Task: estimate the r2SCAN result for CaNi<sub>4</sub>P<sub>3</sub> [No. 123].
Answer: volume of the conventional unit cell (Z = 1) 105.3 Å³

Q: What does EAM (force field) give for L12 AlCo<sub>3</sub>?
A: The volume of the conventional unit cell (4 atoms) is 49.63 Å³ and the volume per atom is 12.41 Å³.